α-Ta$_5$Si$_3$ [I4/mcm] by vdW-DF2 => cell volume 537.0 Å³, number of atoms in the cell 32